First-principles data

orthorhombic SrIrGe₃ in Fmm2 was studied in r2SCAN meta-GGA, where its conventional cell volume (20 atoms) equals 405.3 Å³. monoclinic TiVS₃Se in Pm was studied in r2SCAN+rVV10, where its conventional cell volume (Z = 1) equals 115.0 Å³. Within MACE-MPA-0 (machine-learned potential), monoclinic CaCd₂ZnO₄ in Cm is found to have a conventional cell volume (32 atoms) of 510.0 Å³ and a volume per atom of 15.94 Å³. Within r2SCAN meta-GGA, fluorite-type PtAl₂ in Fm3̄m is found to have a conventional cell volume (12 atoms) of 205.8 Å³. AgAuRu2Se5 in Pca21 was studied in r2SCAN+rVV10, where its conventional cell volume (Z = 8) equals 1345 Å³ and its volume per atom equals 18.68 Å³. Within r2SCAN meta-GGA, Ta2Nb4As3Bi3 in Cm is found to have a conventional cell volume (24 atoms) of 485.9 Å³ and a volume per atom of 20.25 Å³. monoclinic RuNi₃Ge₂Si₂ in Pm was studied in MACE-MPA-0 (machine-learned potential), where its conventional cell volume equals 106.7 Å³, its number of atoms in the cell equals 8 and its volume per atom equals 13.34 Å³. orthorhombic Sr₂Pt₂In in Immm was studied in r2SCAN meta-GGA, where its conventional cell volume equals 252.2 Å³ and its number of formula units Z equals 2.